| crystal | space group | system | method | a-axis lattice thermal conductivity [W/(m K)] | κ$_{ph}$ ∥ b [W/(m K)] | lattice thermal conductivity κ$_l$ in the c direction [W/(m K)] |
|---|---|---|---|---|---|---|
| SrPdIrO6 | P-31c | at 600 K | r2SCAN | 3.8 | 3.8 | 1.7 |